| formula | space group | functional | result |
|---|---|---|---|
| CaAg2F5 | Pbcn | r2SCAN | mean atoms-in-molecules (AIM) basin volume for Ag 18.0 Å3; mean atoms-in-molecules (AIM) basin volume for Ca 11.5 Å3; mean atoms-in-molecules (AIM) basin volume for F 14.9 Å3 |
| triclinic C₁₀H₁₆Ag₂I₄N₄ | P-1 | r²SCAN+rVV10 | mean atoms-in-molecules (AIM) basin volume for Ag 22.2 Å3; mean atoms-in-molecules (AIM) basin volume for C 9.6 Å3; mean atoms-in-molecules (AIM) basin volume for N 11.3 Å3; mean atoms-in-molecules (AIM) basin volume for H 6.0 Å3; mean atoms-in-molecules (AIM) basin volume for I 47.6 Å3 |
| monoclinic LiAlSi₂O₆ | P2₁/c | r2SCAN | mean atoms-in-molecules (AIM) basin volume for Li 3.3 Å3; mean atoms-in-molecules (AIM) basin volume for Al 3.2 Å3; mean atoms-in-molecules (AIM) basin volume for Si 2.7 Å3; mean atoms-in-molecules (AIM) basin volume for O 14.1 Å3 |
| tetragonal MgCuAu₂ | P4/mmm | r2SCAN | mean atoms-in-molecules (AIM) basin volume for Mg 5.4 Å3; mean atoms-in-molecules (AIM) basin volume for Cu 11.8 Å3; mean atoms-in-molecules (AIM) basin volume for Au 23.2 Å3 |
| hexagonal LaRhBi | P-62m | r2SCAN | mean atoms-in-molecules (AIM) basin volume for La 22.0 Å3; mean atoms-in-molecules (AIM) basin volume for Rh 23.5 Å3; mean atoms-in-molecules (AIM) basin volume for Bi 27.7 Å3 |
| KSr3IrO6 | R-3c | r2SCAN | mean atoms-in-molecules (AIM) basin volume for K 16.8 Å3; mean atoms-in-molecules (AIM) basin volume for Sr 16.8 Å3; mean atoms-in-molecules (AIM) basin volume for Ir 11.2 Å3; mean atoms-in-molecules (AIM) basin volume for O 14.2 Å3 |
| LiCaCoH6 | F-43m | r2SCAN | mean atoms-in-molecules (AIM) basin volume for Li 3.9 Å3; mean atoms-in-molecules (AIM) basin volume for Ca 12.3 Å3; mean atoms-in-molecules (AIM) basin volume for Co 11.3 Å3; mean atoms-in-molecules (AIM) basin volume for H 8.2 Å3 |
| tetragonal Y₃RuAu₂ | P4/mmm | r2SCAN | mean atoms-in-molecules (AIM) basin volume for Y 15.2 Å3; mean atoms-in-molecules (AIM) basin volume for Ru 27.0 Å3; mean atoms-in-molecules (AIM) basin volume for Au 29.3 Å3 |
| Sc2Co3Ga9 | C2/c | r2SCAN | mean atoms-in-molecules (AIM) basin volume for Sc 11.3 Å3; mean atoms-in-molecules (AIM) basin volume for Co 14.0 Å3; mean atoms-in-molecules (AIM) basin volume for Ga 15.5 Å3 |
| orthorhombic RhCu₂Zn₃ | Cmmm | r2SCAN | mean atoms-in-molecules (AIM) basin volume for Rh 16.5 Å3; mean atoms-in-molecules (AIM) basin volume for Cu 12.6 Å3; mean atoms-in-molecules (AIM) basin volume for Zn 11.7 Å3 |
| rhombohedral Y₃MgCu₄ | R-3m | r2SCAN | mean atoms-in-molecules (AIM) basin volume for Y 16.2 Å3; mean atoms-in-molecules (AIM) basin volume for Mg 7.1 Å3; mean atoms-in-molecules (AIM) basin volume for Cu 25.1 Å3 |
| tetragonal SrMg₂AuSi | I4mm | r2SCAN | mean atoms-in-molecules (AIM) basin volume for Sr 19.9 Å3; mean atoms-in-molecules (AIM) basin volume for Mg 7.5 Å3; mean atoms-in-molecules (AIM) basin volume for Au 41.7 Å3; mean atoms-in-molecules (AIM) basin volume for Si 38.2 Å3 |